Computed values

Cu6Mo (space group P-1) / r2SCAN meta-GGA / E_f: 0.04 eV atom⁻¹
Pd7Ca3As4 (space group C2/m) / r2SCAN meta-GGA / E_f: -0.82 eV atom⁻¹